InRhSrZn (space group R3m, rhombohedral) | r²SCAN | states at the Fermi level: 0.75 per eV per atom
La2Co2Si2C (space group C2/m) | r²SCAN | states at the Fermi level: 0.50 per eV per atom
In2Pt7Sr3 (space group R-3m, rhombohedral) | r²SCAN | states at the Fermi level: 0.47 per eV per atom
Mg5Ni6Si (space group Immm) | r²SCAN | states at the Fermi level: 0.58 per eV per atom
FeNiV2 (space group P4/mmm, tetragonal) | r²SCAN | states at the Fermi level: 1.12 per eV per atom
GaMnPt14 (space group Amm2, orthorhombic) | r²SCAN | states at the Fermi level: 0.93 per eV per atom
Na2MgRhO4 (space group P2/m) | r²SCAN | states at the Fermi level: 0.41 per eV per atom
Ba2AgSn3 (space group Fmmm) | r²SCAN | states at the Fermi level: 0.23 per eV per atom
MnIrO4 (space group Cmmm) | r²SCAN+U | states at the Fermi level: 0.21 per eV per atom
AlMn2Pd8 (space group C2/m, monoclinic) | r²SCAN | states at the Fermi level: 0.30 per eV per atom
Bi5La2Mg (space group Cmmm, orthorhombic) | r²SCAN+rVV10 | states at the Fermi level: 0.49 per eV per atom
In8NiY2 (space group P4/mmm, tetragonal) | r²SCAN | states at the Fermi level: 0.38 per eV per atom